## NbSn3 (Imm2), 119Sn Mössbauer spectrum
r²SCAN results
mean isomer shift δ with respect to CaSnO<sub>3</sub> or SnO<sub>2</sub>: 2.24 mm/s